When brownmillerite barium indium oxide (temperature: 300) is calculated with Boltzmann equation in the hybrid HSE06, the orientationally averaged κ_ph at T = 300 K from the BTE with HSE06 force constants is 2.54 W/m·K, the HSE06 Boltzmann-transport lattice thermal conductivity κ_l along the poorest-conducting direction at 300 K is 2.46 W/m·K, the highest-to-lowest directional ratio of lattice thermal conductivity κ_l at 300 K obtained by solving the BTE with HSE06 is 1.09, the mean relative phonon linewidth at 300 K (BTE, HSE06) is 3.71 % and the relative weight of the Wigner coherence term in κ_lat at 300 K (BTE with the HSE06 hybrid functional) is 14.94 %.

We ran Boltzmann equation in the hybrid HSE06 on AgIn3As2Te2 (space group P-4m2, No. 115) (temperature: 300) (remark: k-mesh untested) and found that its orientationally averaged κ_ph at T = 300 K from the BTE with HSE06 force constants is 2.96 W/m·K, its HSE06 Boltzmann-transport lattice thermal conductivity κ_l along the poorest-conducting direction at 300 K is 1.83 W/m·K and its highest-to-lowest directional ratio of lattice thermal conductivity κ_l at 300 K obtained by solving the BTE with HSE06 is 1.92.